Computed values

## Hf$_{2}$Pb$_{2}$BaS$_{7}$ in Cmc2$_{1}$
r2SCAN results
unit cell volume: 1224 Å³
number of formula units Z: 4

## Ir$_{2}$MgO$_{6}$ in P4$_{2}$/mnm
r2SCAN results
unit cell volume (Z = 2): 189.5 Å³

## MoZr$_{2}$B$_{6}$ in P6/mmm
PBEsol results
unit-cell volume: 85.95 Å³
number of formula units Z: 1

## SnWO$_{4}$ (stannous tungstate) in I4$_{1}$md
r2SCAN results
unit cell volume (24 atoms): 288.1 Å³